Simulation summary

ZrTa₂Mn₉ in R3̄m, no. 166 was studied in r2SCAN, where its largest local spin moment inside an integration sphere equals 3.24 μB.

Within r2SCAN, Ti4Cr2C3P3 in C2/c is found to have a largest local spin moment inside an integration sphere of 1.69 μB and a ΔE (lowest non-altermagnetic order minus lowest altermagnetic order) of -116 meV per magnetic atom.